Computed values

With r²SCAN+rVV10, we obtain for Ta7TeS13 (R3, no. 146) a conventional cell volume (hexagonal axes, Z = 3) of 1285 Å³.

Calculations on Ca2PtZn (Amm2, no. 38) with r²SCAN yield a conventional cell volume of 194.8 Å³ and a number of formula units Z of 2.

Calculations on KHgBi (P-6m2, no. 187) with r²SCAN+rVV10 yield a conventional cell volume (3 atoms) of 110.4 Å³ and a volume per atom of 36.79 Å³.

Calculations on Rb2TeS2F4 (C2/m, no. 12) with r²SCAN+D4 yield a conventional cell volume (18 atoms) of 399.0 Å³.

With r²SCANh, we obtain for Al2Te4O11 (P2_1/c, no. 14) a conventional cell volume (34 atoms) of 484.5 Å³.

Calculations on Y2ScIrGa3Ge2 (Amm2, no. 38) with N12 yield a conventional cell volume (18 atoms) of 326.0 Å³ and a volume per atom of 18.11 Å³.

With r²SCAN+rVV10, we obtain for CaInN (P4/nmm, no. 129) a conventional cell volume (6 atoms) of 108.1 Å³ and a volume per atom of 18.02 Å³.

With CHGNet 0.3.0 (machine-learned potential), we obtain for SrFeO2 (P4/mmm, no. 123) a conventional cell volume of 57.63 Å³ and a number of atoms in the cell of 4.